First-principles data

formula; symmetry; theory; result
GaIn2H9; P-3m1, No. 164; GGA-PBE; "cell volume V (12 atoms) 157.7 Å³; volume per atom 13.15 Å³"
Ti2CAs; R3m, No. 160; SevenNet-0 (machine-learned potential); cell volume V (hexagonal axes, Z = 3) 162.1 Å³
MoRu7; P-6m2; optB86b-vdW; cell volume V (8 atoms) 110.0 Å³
SmBi3O6; Ia-3, No. 206; r²SCAN; "cell volume V 1351 Å³; number of formula units Z 8"
Hg2Mg3S5; R3m, No. 160; r2SCAN+D4; "cell volume V (hexagonal axes) 712.0 Å³; number of atoms in the cell 30; volume per atom 23.73 Å³"
SrPbZnReO6; I-4, No. 82; GGA-PBEsol; cell volume V (20 atoms) 249.1 Å³
CuMg2InS4; I-42m; r²SCAN; "cell volume V 350.1 Å³; number of formula units Z 2; volume per atom 21.88 Å³"
Laves phase CsBi2; -; rev-vdW-DF2; cell volume V (24 atoms) 915.1 Å³
Ta3NbC4; C2/m; GGA-PBEsol; "cell volume V 175.5 Å³; number of formula units Z 2"
Fe3Ni4Ga; P4/mmm, No. 123; SevenNet-0 (machine-learned potential); "cell volume V 92.45 Å³; number of formula units Z 1"
SnGe7C4; C2, No. 5; GGA-PBEsol; cell volume V (24 atoms) 377.0 Å³
L12 Ni3Ge; Pm-3m, No. 221; DFT-LDA; "cell volume V 42.80 Å³; number of formula units Z 1"
Ho3WB7; Cmcm; r²SCAN; "cell volume V 517.0 Å³; number of atoms in the cell 44; volume per atom 11.75 Å³"
NiPt5; P4/mmm, No. 123; GGA-PBEsol; cell volume V (Z = 1) 85.60 Å³
VRu2Si; P42/mmc; MACE-MPA-0 (machine-learned potential); cell volume V (Z = 4) 208.3 Å³
GeSi5; Imm2; DFT-LDA; cell volume V (12 atoms) 244.4 Å³
Ba3Sr2Nb4O15; P3m1, No. 156; SevenNet-0+D3(BJ) (machine-learned potential); cell volume V (24 atoms) 342.7 Å³
SbI3Br2Cl6; P-1, No. 2; optB86b-vdW; "cell volume V 391.7 Å³; number of atoms in the cell 12"
ZrNb4; R-3m, No. 166; GGA-PBEsol; cell volume V (hexagonal axes, 15 atoms) 274.0 Å³
Ag5AuZn4; C2; HSE; "cell volume V 326.6 Å³; number of atoms in the cell 20"
NaCoF4; P21/c; r²SCAN; "cell volume V 149.4 Å³; number of atoms in the cell 12"
Pd3Ir2PtGe3; Pm; GGA-PBEsol; cell volume V (Z = 1) 133.9 Å³
Sc2SnTe; Cmcm, No. 63; r2SCAN+rVV10; "cell volume V 389.1 Å³; number of formula units Z 4"
Na2Hg2TeSe; C2/m, No. 12; r²SCAN; "cell volume V 746.4 Å³; number of formula units Z 4"